Q: What does r²SCAN+rVV10 give for F₆PbPd (R3̄)?
A: The unit-cell volume (hexagonal axes, 24 atoms) is 352.6 Å³ and the volume per atom is 14.69 Å³.

Task: estimate the r²SCAN result for AuBaCu₂Pt₂ (Cccm).
Answer: unit-cell volume 454.1 Å³ and number of atoms in the cell 24

Q: What does GFN1-xTB (tight binding) give for willemite-II N₄Si₃ (I4̄3d)?
A: The unit-cell volume (Z = 4) is 291.9 Å³.

Q: What does PBEsol give for Ag₂O₆SnW (R3)?
A: The unit-cell volume (hexagonal axes) is 401.4 Å³, the number of formula units Z is 3 and the volume per atom is 13.38 Å³.

Task: estimate the PBE result for hcp Y (P6₃/mmc).
Answer: unit-cell volume 65.59 Å³ and number of atoms in the cell 2

Q: What does rev-vdW-DF2 give for As₂B₃Ga₃N₄ (P6̄m2)?
A: The unit-cell volume is 192.8 Å³ and the number of formula units Z is 1.

Task: estimate the r²SCAN result for F₂MoO₁₆ReW₄ (C2/m).
Answer: unit-cell volume 661.4 Å³ and number of formula units Z 2

Q: What does SG4 give for Mo₃Nb₂W₄ (P3̄m1)?
A: The unit-cell volume (Z = 1) is 143.5 Å³ and the volume per atom is 15.95 Å³.

Q: What does MACE-MPA-0 (machine-learned potential) give for MoReS₆ (P4/m)?
A: The unit-cell volume (8 atoms) is 168.1 Å³.

Task: estimate the r²SCAN result for Al₂Cd₄NO₄P (Cm).
Answer: unit-cell volume 368.1 Å³ and number of atoms in the cell 24

Task: estimate the PBEsol result for TaNb3 (Fm-3m).
Answer: unit-cell volume 280.8 Å³ and number of formula units Z 4

Task: estimate the rev-vdW-DF2 result for Sr6Te2SeI6 (C2/m).
Answer: unit-cell volume (30 atoms) 1218 Å³ and volume per atom 40.60 Å³

Q: What does HSE06 give for YBiS (P4/nmm)?
A: The unit-cell volume (Z = 2) is 151.8 Å³ and the volume per atom is 25.29 Å³.

Q: What does r²SCAN+U give for Cu₂Ni₄O₁₂Te₃ (P1̄)?
A: The unit-cell volume (21 atoms) is 264.6 Å³.

Task: estimate the PBEsol result for bcc Au.
Answer: unit-cell volume (2 atoms) 34.02 Å³

Task: estimate the PET-OMat-S (machine-learned potential) result for CaNdO₅V₂ (P4/mmm).
Answer: unit-cell volume 117.3 Å³, number of atoms in the cell 9 and volume per atom 13.03 Å³